Calculated properties

Task: estimate the PET-OMat-S+D3(BJ) (machine-learned potential) result for 3R-CuO₂Y (strained +1.5% in shear between [112̄0] and [11̄00]).
Answer: strain-induced change in total energy 0.816 meV/atom and τ 1.090 GPa

Task: estimate the r2SCAN+D4 result for monoclinic dicesium uranyl tetrachloride (No. 12) (biaxially strained by +2.25% in the (001) plane).
Answer: strain-induced change in total energy 2.126 meV/atom and half-trace of the in-plane stress tensor (compression negative) 0.497 GPa

Task: estimate the PET-MAD-S 1.6+D3(BJ) (machine-learned potential) result for MgCdSTe (Pmm2) (-3% biaxial strain in the (001) plane).
Answer: strain-induced change in total energy 7.613 meV/atom and half-trace of the in-plane stress tensor (compression negative) -1.485 GPa

Q: What does MS0 give for trigonal K₄O₆SSe (No. 156) (biaxially strained by -1% in the (0001) plane)?
A: The strain-induced change in total energy is 0.983 meV/atom and the half-trace of the in-plane stress tensor (compression negative) is -0.644 GPa.